Computed values

## N9 Nb1 Si2 Sr7 (P2$_{1}$/m)
DFT-r2SCAN results
CBM effective mass: 0.71 mₑ

## Ca3 O7 Sn2 (Cmc2$_{1}$)
G0W0@r²SCAN (with r²SCAN's spin-orbit coupling added) results
calculated G0W0+SOC direct band gap: 5.12 eV
calculated G0W0+SOC direct–fundamental gap difference: 0.06 eV

## Ga16 Ir7 Zr6 (Fm$\bar{3}$m)
DFT-r2SCAN results
lightness (L*): 78
a* coordinate in CIELAB color space: -3
CIELAB b*: -1
CIELAB chroma: 3

## In3GaNSb3 (Pm)
PET-MAD-S 1.6 (machine-learned potential) results
compression modulus: 53 GPa

## Ge2 Pt1 Zr1 (P4/nmm), constrained to the ZrCoGe$_{2}$ lattice
vdW-DF3-opt1 results
density of states within about 0.2 eV of the Fermi energy: 0.409 states/eV per atom

## Cs3Ge2Br5Cl2 (I4/mmm)
r²SCAN+rVV10 results
ΔE$_{hull}$: 24 meV/atom
cohesive energy (E$_{coh}$): 3.16 eV per atom
theoretical density: 4.02 g/cm3

## Ca1 Mg1 Si1 (Pnma), Si-site N
r²SCAN with HSE06 band edges results
number of unpaired electrons in the +1 charge state: 0.00
number of unpaired electrons in the 0 charge state: 1

## As1 Ba1 Na1 S3 (P2$_{1}$/c)
DFT-HSE06 results
calculated energy band gap: 2.68 eV

## Be3 S1 Te3 Zn1 (Ima2)
HSE12 results
calculated energy band gap: 2.63 eV

## ZnNiF6 (R-3)
r²SCAN+U results
Zn phonon band center: 186 cm^-1
Ni phonon band center: 396 cm^-1
F phonon band center: 336 cm^-1

## Ca1 F8 Mg2 Sr1 (I$\bar{4}$)
r²SCAN with spin–orbit coupling results
r2SCAN band gap with spin-orbit coupling: 7.76 eV

## tetragonal LaOF(101) on orthorhombic MoO$_{3}$(100)
r²SCAN+rVV10 results
work per unit area to separate the interface into two free surfaces: 0.402 J m⁻²
smallest cross-interface atomic separation: 2.70 Å
interface dipole potential step ΔV: -0.546 eV